Within DFT (r2SCAN), YInN2 in P-3m1 is found to have a unit-cell volume (12 atoms) of 163.9 Å³.

MnCr$_{2}$O$_{4}$ in Fd-3m was studied in r2SCAN+U, where its unit cell volume equals 603.1 Å³ and its number of atoms in the cell equals 56.

Within r2SCAN+rVV10, Dy$_{3}$TmS$_{6}$ in R-3 is found to have a unit cell volume (hexagonal axes) of 1501 Å³, a number of formula units Z of 6 and a volume per atom of 25.01 Å³.

Within DFT (r2SCAN), Ir$_{2}$PdGa$_{3}$ in P4/mmm is found to have a unit cell volume of 84.72 Å³ and a number of atoms in the cell of 6.

NiZnGa in P4$_{2}$/mmc was studied in DFT (LDA), where its cell volume (Z = 2) equals 84.79 Å³ and its volume per atom equals 14.13 Å³.

Within DFT (LDA), Ca$_{2}$BiTaO$_{6}$ in I4/m is found to have a cell volume of 272.3 Å³ and a number of formula units Z of 2.

Within DFT (PBEsol), CdHg$_{4}$S$_{2}$Se$_{3}$ in Imm2 is found to have a unit cell volume of 545.2 Å³ and a number of formula units Z of 2.

α-TeO$_{2}$ was studied in DFT (r2SCAN), where its cell volume V equals 180.8 Å³ and its number of atoms in the cell equals 12.

Within WC, PbSnTe2 in P4/mmm is found to have a cell volume V (Z = 1) of 128.7 Å³.

Within DFT (LDA), ordered Ga$_{0.5}$Al$_{0.5}$P in P-4m2 is found to have a conventional cell volume (4 atoms) of 80.34 Å³.

Within PET-OMat-S (machine-learned potential), GaAl$_{5}$PSb$_{4}$As in Pm is found to have a cell volume V (12 atoms) of 327.0 Å³ and a volume per atom of 27.25 Å³.

Zn$_{2}$AuSbO$_{6}$ in P-1 was studied in r2SCAN+rVV10, where its cell volume (Z = 1) equals 117.8 Å³.

Within DFT (PBEsol), InGaAlAs$_{3}$ in Pmm2 is found to have a unit cell volume (12 atoms) of 294.7 Å³ and a volume per atom of 24.56 Å³.

Sr$_{2}$P$_{2}$S$_{6}$ in P2$_{1}$/c was studied in DFT (r2SCAN), where its cell volume V (20 atoms) equals 484.6 Å³.

Cd$_{4}$Al$_{2}$PNO$_{4}$ in Cm was studied in r2SCAN+D3(BJ), where its unit cell volume (24 atoms) equals 363.7 Å³.

Within DFT (PBEsol), corundum-type Ti$_{2}$O$_{3}$ is found to have a unit-cell volume (hexagonal axes, 30 atoms) of 305.8 Å³.